DFT results

Calculations on matlockite-type BaIF with r²SCAN yield a κL along the highest-κ direction at room temperature (r2SCAN, BTE) of 1.93 W m⁻¹ K⁻¹.